Compound & Space group & Case & Method & Remark & Result \\
\hline
La3CoIn & P63/mmc & - & r²SCAN & - & La 5d projected DOS at the Fermi level (states/eV per La atom) 0.76; La 4f projected DOS at the Fermi level (states/eV per La atom) 0.10; Co 3d projected DOS at the Fermi level (states/eV per Co atom) 0.18; In 5s projected DOS at the Fermi level (states/eV per In atom) 0.043; In 5p projected DOS at the Fermi level (states/eV per In atom) 0.34 \\
RuGe & P6/mmm & in the unit cell of FeGe & r2SCAN+rVV10 & - & net spin moment 0.44 μB/atom \\
Ba3Ge4Si2 & C2/m & - & r²SCAN & - & modulus of rigidity 28.3 GPa; elastic modulus 69.8 GPa; Poisson ratio 0.23; theoretical density 4.97 g/cm3; K 42.6 GPa; universal anisotropy index (5G_V/G_R + K_V/K_R − 6) 0.31 \\
LaCe2SnO & P4/mmm & - & HSE & doubtful & volume per atom 25.1 Å^3/atom \\
LaAuSbBi & Pmm2 & - & WC & - & electronic density of states near the Fermi level (within about 0.4 eV) 0.327 states/eV per atom \\
LuBi3O6 & R-3 & interstitial H, in the growth that favours it most & r2SCAN with HSE06 band edges & - & formation energy for E_F in the middle of the band gap 0.22 eV \\
VNi4Zn3 & P4/mmm & - & r²SCAN & - & width of the hyperbolic region 0.00 eV; ⟨ε_2^inter⟩ (800–2500 nm) 42 \\
SrCa2PbTeSe3 & Pm & - & r²SCAN & - & avg. distance from Te to its 6 NNs 3.169 Å; avg. distance from Se to its 6 NNs 3.081 Å \\